AmCePo6 (space group Amm2, orthorhombic) by r²SCAN+rVV10 -> net magnetization 0.29 T, P(E_F) 62 %
Mg4In5 (space group I4/mmm) by r²SCAN -> average QTAIM charge of Mg 1.01 e, average QTAIM charge of In -0.81 e
RbRhSe2O8 (space group R-3, rhombohedral) by r²SCAN shifted to the HSE06 gap -> lowest photon energy with direct absorption coefficient α_dir ≥ 1 μm⁻¹ 4.01 eV, calculated onset–gap separation (E_onset − E_gap) 0.15 eV, lowest photon energy with direct absorption coefficient α_dir ≥ 10 μm⁻¹ 4.27 eV, optical absorption coefficient for vertical transitions at a wavelength of 589 nm 0.00 per μm, ideal solar cell efficiency for a 0.5 μm thick absorber with direct absorption only 0.0 %
Hg0.0625Cd0.9375S0.3125Se0.5Te0.1875–Al0.1875In0.8125As heterointerface grown on MgS0.5Te0.5(110) by HSE06 + spin-orbit coupling -> valence band offset E_v(Hg0.0625Cd0.9375S0.3125Se0.5Te0.1875) − E_v(Al0.1875In0.8125As) -0.509 eV, calculated band gap E_g of Hg0.0625Cd0.9375S0.3125Se0.5Te0.1875 1.22 eV, calculated band gap E_g of Al0.1875In0.8125As 0.625 eV